Calculated properties

| compound | symmetry | theory | remark | result |
|---|---|---|---|---|
| Zr2B | R-3m | DFT-r2SCAN | - | total spin moment per formula unit 0.00 μB |
| LiEuPd2As2 | P-3m1 | DFT-r2SCAN | - | magnetic moment 0.00 μB/formula unit |
| SrPd2Al5 | Immm | DFT-r2SCAN | - | total magnetic moment 0.00 μB/formula unit |
| Mn2SiGe3 | Amm2 | DFT-r2SCAN | not the ground state; doubtful: the cell isn't fully relaxed | total spin moment per formula unit 2.91 μB |
| Y4NiS3 | Pm-3m | DFT-r2SCAN | the magnetic order is undecided | net moment 1.25 μB/formula unit |
| dichlorodioxomolybdenum(VI) (MoO2Cl2) | Fmm2 | r²SCAN+rVV10 | - | magnetic moment per formula unit 0.00 μB |
| ScTa2Fe3 | P4/mmm | DFT-PBEsol | other calculations of this phase find no net moment | total spin moment 0.97 μB per formula unit |
| Cs2NaLiF4 | C2 | DFT-r2SCAN | - | total spin moment per formula unit 0.00 μB |
| RbHIBr | Ima2 | r²SCAN+rVV10 | - | total spin moment per formula unit 0.00 μB |
| Ca2La2MgTi3O12 | P1 | DFT-HSE06 | - | net magnetic moment 0.00 μB/formula unit |
| Rb3Mo2Br9 | R3m | DFT-r2SCAN | - | total magnetic moment 0.00 μB/formula unit |
| Zr3AsO | Cmcm | DFT-r2SCAN | - | total magnetic moment per formula unit 0.00 μB |
| bismuth(III) bromide (BiBr3) | C2/m | r²SCAN+D4 | - | total magnetic moment 0.00 μB per formula unit |
| Heusler FeCo2Ge | Fm-3m | DFT-PBEsol | - | total magnetic moment 5.37 μB/formula unit |
| lithium azide (LiN3) | C2/m | r²SCAN+rVV10 | - | total magnetic moment per formula unit 0.00 μB |
| CuIr3SiS7 | P63 | DFT-r2SCAN | - | magnetic moment 0.00 μB/formula unit |
| LiMg2AlV4O8 | C222 | r²SCAN+U | - | total magnetic moment per formula unit 0.00 μB |
| Mn2RuAl5 | Imm2 | DFT-r2SCAN | doubtful; another spin order may be lower | total magnetic moment 3.09 μB/formula unit |
| TiMn2 | P6_3/mmc | DFT-r2SCAN | - | magnetic moment per formula unit 0.00 μB |
| NiMnO3 | R3c | DFT-r2SCAN | - | magnetic moment 1.0 μB/formula unit |
| RhCo3 | Pm-3m | DFT-PBE | - | net magnetic moment 5.98 μB/formula unit |
| RhSbTeO6 | P2_1/c | r²SCAN+rVV10 | - | net magnetic moment 0.00 μB/formula unit |
| WRu2Zn | Fm-3m | DFT-r2SCAN | - | net moment 0.00 μB/formula unit |
| Sr3BP3 | P6_3/m | DFT-r2SCAN | - | total spin moment per formula unit 0.00 μB |
| KSc21B24Sb6O2N4 | P-62m | DFT-PBEsol | - | total spin moment 0.00 μB per formula unit |
| WReS3Te | P3m1 | SCAN | another spin order may be lower | magnetic moment 0.53 μB per formula unit |
| NiIr2Cu | I-4m2 | DFT-r2SCAN | - | net magnetic moment 0.00 μB per formula unit |
| PbMoF6 | R-3 | MGGAC | - | net moment per formula unit 2.0 μB |
| Ni5Pt6 | P1 | DFT-r2SCAN | - | total magnetic moment per formula unit 6.63 μB |
| CsC6 | P6_3/mmc | DFT-r2SCAN | - | magnetic moment per formula unit 0.00 μB |
| InMo3Se4 | P-1 | DFT-r2SCAN | - | total magnetic moment per formula unit 0.00 μB |
| InSbTe4 | C2/m | optB86b-vdW | - | total magnetic moment per formula unit 0.00 μB |